Calculated properties

[GGA-PBEsol] SnSi7 in Pmm2, No. 25: cell volume V = 172.4 Å³, number of formula units Z = 1
[GGA-PBE] PdNiGeSi in Pm, No. 6: cell volume V (Z = 2) = 116.5 Å³
[MACE-MPA-0 (machine-learned potential)] GeCu2O4 in C2/c, No. 15 (remark: doubtful: it relaxed to a cell whose proportions differ from the given one's by over 8%): cell volume V = 340.7 Å³, number of formula units Z = 4
[vdW-DF-C09] cubic SrF2: cell volume V = 193.9 Å³, number of atoms in the cell = 12, volume per atom = 16.16 Å³
[LAK] Nb6TiPt in Pm-3: cell volume V = 146.7 Å³, number of atoms in the cell = 8
[r²SCAN] RuPt5 in P4/mmm, No. 123: cell volume V (Z = 1) = 89.90 Å³
[rev-vdW-DF2] zircon-type YPO4: cell volume V (24 atoms) = 288.7 Å³
[HSE] Ba2SrMgTe4 in P2/m, No. 10: cell volume V (8 atoms) = 299.5 Å³, volume per atom = 37.44 Å³